First-principles data

Compound  Symmetry  Method  Result  observed
Mn3Ta2O8  I41/a  r2SCAN+U  energy above hull 24 meV/atom; density 6.96 g/cm³; formation energy with spin-orbit coupling -2.682 eV/atom  -
K2SrMgBi2 intermetallic  Pmc21  r2SCAN+rVV10  energy above hull 1 meV/atom; cohesive energy 2.54 eV/atom; density 4.80 g/cm³; formation energy with spin-orbit coupling -0.735 eV/atom  -
Sr13Ir2 intermetallic  P-1  r2SCAN  energy above hull 11 meV/atom; cohesive energy 2.64 eV/atom; density 3.45 g/cm³; formation energy with spin-orbit coupling -0.119 eV/atom  -
YMgO4B  Pnma  r2SCAN  energy above hull 60 meV/atom; cohesive energy 6.54 eV/atom; density 3.89 g/cm³  -
rubidium zinc manganese chloride (RbZnMnCl5)  C2/c  r2SCAN+U+rVV10  energy above hull 15 meV/atom; density 3.02 g/cm³  -
strontium indium phosphide (Sr3In2P4)  Pnnm  r2SCAN+rVV10  energy above hull 0.0 meV/atom; cohesive energy 3.84 eV/atom; density 4.27 g/cm³  density 4.28 g/cm³ (orthorhombic, X-ray density)
potassium ruthenium chloride (K2RuCl6)  C2/m  r2SCAN+rVV10  energy above hull 0.0 meV/atom; cohesive energy 3.37 eV/atom; density 2.90 g/cm³  K2RuCl6 (Fm-3m): density 2.782 g/cm³
cobalt manganese oxide (CoMnO4)  P-1  r2SCAN+U  energy above hull 96 meV/atom; density 5.52 g/cm³  -
potassium neptunium vanadium chloride (KNpVCl6)  P-31c  r2SCAN+U+rVV10  energy above hull 66 meV/atom; density 3.41 g/cm³; formation energy with spin-orbit coupling -2.051 eV/atom  -
Sn2TeAt2  R-3m  r2SCAN+rVV10  energy above hull 8 meV/atom; density 6.82 g/cm³; formation energy with spin-orbit coupling -0.274 eV/atom  -
Fr2TlPdF6  Fm-3m  r2SCAN  energy above hull 18 meV/atom; density 7.09 g/cm³; formation energy with spin-orbit coupling -2.220 eV/atom  -
cesium potassium magnesium oxide (Cs2K4Mg2O5)  C2/m  r2SCAN  energy above hull 63 meV/atom; cohesive energy 3.38 eV/atom; density 3.25 g/cm³  -
KBS2O8  P4/ncc  r2SCAN  energy above hull 0.0 meV/atom; cohesive energy 4.78 eV/atom; density 2.67 g/cm³  -
cerium hafnium oxide (CeHf3O8)  P1  r2SCAN  energy above hull 56 meV/atom; cohesive energy 7.54 eV/atom; density 9.43 g/cm³; formation energy with spin-orbit coupling -3.722 eV/atom  -
strontium uranium sulfide (Sr2US4)  Pbam  r2SCAN+rVV10  energy above hull 13 meV/atom; cohesive energy 5.38 eV/atom; density 4.84 g/cm³; formation energy with spin-orbit coupling -2.202 eV/atom  -
K2NaCeCl6  P21/c  r2SCAN+U  energy above hull 27 meV/atom; density 2.54 g/cm³  -